Calculated properties

When amorphous Ta79Nb21 oxide is calculated with r2SCAN meta-GGA (remark: a learned potential made the glass), the static dielectric constant is 19.688.
When MnSc$_2$HfS$_6$ [R3, #146] is calculated with r2SCAN meta-GGA, the mean phonon frequency (Mn) is 131 cm-1, the mean phonon frequency (Sc) is 205 cm-1, the mean phonon frequency (Hf) is 109 cm-1 and the mean phonon frequency (S) is 236 cm-1.
We ran PBEsol+DMFT at 600 K with a fixed double counting, paramagnetic on MnTiTe$_2$ [R-3m, #166] (double counting: fixed, bands: pbesol, kelvin: 600) and found that its paramagnet's gap by DMFT is 0.0 eV, its paramagnet's largest lasting local moment along one axis by DMFT is 4.12 μB and its largest instantaneous local moment along one axis by DMFT is 4.18 μB.
When PdIrGe$_2$ [Pmc2$_1$, #26] is calculated with DFT (PBEsol), the elastic Debye temperature is 340.4 K.